Task: estimate the r2SCAN meta-GGA result for MgZnAl4Se8 [R3m, rhombohedral].
Answer: conventional cell volume (hexagonal axes) 920.1 Å³ and number of formula units Z 3